Simulation summary

Crystal	Space group	Theory	Mean interband ε2 from 800 to 2500 nm
LuMn2Si2	I4/mmm	r2SCAN meta-GGA	27
SrGa₂Al	Pnma, orthorhombic	r2SCAN meta-GGA	21
Mg₁₀In₆Ga	P-31m, trigonal	r2SCAN meta-GGA	65
Mg₂Pd₈Se	Immm, orthorhombic	r2SCAN meta-GGA	40